Crystal, Symmetry, Case, Theory, Remark, Result, measured
NaAg2PuCl6, #148, -, r2SCAN+rVV10, -, electron effective mass along the c axis 44 mₑ, -
Pt3Cu2, #164, -, r2SCAN, -, imaginary part of the interband dielectric function at 0.5 eV 88; imaginary part of the interband dielectric function at 0.75 eV 59; imaginary part of the interband dielectric function at 1 eV 39; imaginary part of the interband dielectric function at 1.25 eV 28; imaginary part of the interband dielectric function at 1.5 eV 21; imaginary part of the interband dielectric function at 2 eV 17, -
CoPd3Ni4, #123, -, SevenNet-l3i5 (machine-learned potential), -, atomic volume 12.7 Å^3/atom, -
HgMoS2, R3m, -, r2SCAN+rVV10, -, modulus of rigidity (G) 20 GPa; Young's modulus (Y) 54 GPa, -
Si23.9B6La5.3O64.8 glass, -, -, r2SCAN+rVV10, a learned potential made the glass, ρ 2.87 g/cm³, -
SrScBi, #139, -, r2SCAN+rVV10, -, Sc 3d orbital occupancy per atom 1.9; Sc 3d-band center vs. E_F (occupied states) -1.39 eV; Bi 6s orbital occupancy per atom 1.7; Bi 6s-band center vs. E_F (occupied states) -11.47 eV; Bi 6p orbital occupancy per atom 4.5; Bi 6p-band center vs. E_F (occupied states) -2.99 eV, -
BaAgGe2, #63, -, r2SCAN, -, 450 nm reflectance 35 %; 550 nm reflectance 44 %; 633 nm reflectance 47 %; 650 nm reflectance 48 %, -
orthorhombic-I ZrO2, -, "S_{O}, Wyckoff 8c, x = 0.13, y = 0.71, z = 0.37", r2SCAN with HSE06 band edges, further charges may be stable, "zero-phonon line for electron capture in charge state +2 3.20 eV; Franck-Condon shift d_FC for capture of an electron by a center of charge +2 2.07 eV; mean phonon energy ħω for electron capture at q = +2 50 meV; HR factor S, lower limit (e⁻ capture, charge state +2) 41.4; configuration-coordinate crossing-point barrier for electron capture by the +2 charge state 0.15 eV; luminescence band maximum for radiative capture of an electron by the defect with charge +2 1.13 eV", -
SrLa3Cu2O8, #38, -, r2SCAN, -, mean Bader atomic volume of strontium 15.8 Å^3; mean Bader atomic volume of lanthanum 17.9 Å^3; mean Bader atomic volume of copper 7.7 Å^3; mean Bader atomic volume of oxygen 12.7 Å^3, -
La3UO6Cl3, #176, -, r2SCAN, -, root-mean-square displacement of La along one axis at 0 K 0.035 Å; root-mean-square displacement of U along one axis at 0 K 0.027 Å; root-mean-square displacement of O along one axis at 0 K 0.059 Å; root-mean-square displacement of Cl along one axis at 0 K 0.058 Å, -
Na2CeYSe4, #10, -, r2SCAN+rVV10, -, m_e* 0.90 mₑ, -
CaCdZn2Te4, #160, -, r2SCAN+D3(BJ)-ATM, without LO-TO splitting, ω_max(Γ) 238 cm-1, -
Ir2FeAl, #123, -, r2SCAN, -, binding energy per atom relative to free atoms (SOC included) 5.86 eV per atom, -
ordered BeSn0.5Si0.5Sb2, #82, -, r2SCAN's bands fitted to HSE06's (with spin-orbit coupling), -, HSE06+SOC band gap of the bands used 0.33 eV, -
Tl2GeO3, #36, -, r2SCAN+rVV10 shifted to the HSE06 gap, -, photon energy at which the direct absorption coefficient reaches 1 μm⁻¹ 3.61 eV; calculated absorption onset relative to the band gap 0.33 eV; photon energy at which the direct absorption coefficient reaches 10 μm⁻¹ 3.80 eV; α_direct at λ = 589 nm 0.00 per μm; ideal PCE at 0.5 μm absorber thickness (direct transitions only) 0.8 %, -
MnHfSnO6, #102, -, r2SCAN+U, without LO-TO splitting, ω_max(Γ) 787 cm-1, -
ordered Sn0.25Ge0.5Si0.25S2, #81, -, r2SCAN, -, lowest zone-centre optic mode frequency (negative when imaginary) 64.72 cm-1; one-third of the trace of the high-frequency dielectric tensor 5.189; n_∞ (orientational average) 2.278; Δn (n_e − n_o) 0.067, -
Co3Ni4B3, P63mc, -, PBEsol, -, bulk modulus K 259 GPa, -
Ce2ONSe, P3m1, -, r2SCAN, -, average Ce Bader charge 2.03 e; average O Bader charge -1.30 e; average N Bader charge -1.56 e; average Se Bader charge -1.20 e, -
Ba2Pd3In4Sn, #115, -, r2SCAN, -, resistivity–mean free path product along the worst axis 67.9 ×10⁻¹⁶ Ω m², -
Sc12V8C19, #166, -, LDA, -, enthalpy of formation -0.62 eV per atom, -
In2Se3, #167, -, r2SCAN+rVV10, -, real part of the dielectric constant at a wavelength of 633 nm 13; imaginary dielectric function ε_2(633 nm) 2.3, -
Pt6CuAl, #123, -, r2SCAN, -, electronic DOS at the Fermi energy 0.95 per eV per atom, -
Sc6HfZr5, #12, -, r2SCAN, -, electronic DOS at the Fermi energy 1.53 per eV per atom, -
α-ZnMoO4, -, -, HSE06, -, electronic contribution to the dielectric constant 3.25; lowest optical phonon frequency at Γ 48 cm-1; highest Γ-point phonon frequency including LO–TO splitting 1039 cm-1, -
"hexagonal WC(11-20)/orthorhombic ScAlN2(100) [wurtzite (11-20)] stack, coincidence cell 2", -, -, r2SCAN+rVV10, this method failed a lab check: work of separation, ideal work of separation 2.58 J/m^2, -
NiPt, Pm, -, r2SCAN, -, net spin moment 0.62 μB per atom, "NiPt (disordered, Fm-3m): saturation moment per atom 0.25 μB (disordered, vibrating sample magnetometer)"
Mg3Si9B36C, R3m, at 600 K, r2SCAN, -, cubic-to-harmonic force ratio in percent at classical thermal displacements 18, -
LaNiRhGaSb, #129, -, r2SCAN, -, mean Bader atomic volume of lanthanum 21.4 Å^3; mean Bader atomic volume of nickel 16.4 Å^3; mean Bader atomic volume of rhodium 19.6 Å^3; mean Bader atomic volume of gallium 16.9 Å^3; mean Bader atomic volume of antimony 22.1 Å^3, -
ordered CsBa0.25Sr0.75Bi, #121, +0.8% equibiaxial strain in (001), r2SCANh, -, calculated band gap E_g 1.43 eV, -
La2InSi, Fm-3m, -, SevenNet-0 (machine-learned potential), doubtful: the cell is unstable against strain in DFT, elastic tensor component C11 46.00 GPa; elastic tensor component C12 51.90 GPa; elastic tensor component C44 10.08 GPa, -
BaCu2SiSe3S, P1, -, r2SCAN+rVV10, -, centroid of the Ba-projected phonon DOS 83 cm-1; centroid of the Cu-projected phonon DOS 104 cm-1; centroid of the Si-projected phonon DOS 363 cm-1; centroid of the Se-projected phonon DOS 149 cm-1; centroid of the S-projected phonon DOS 241 cm-1, -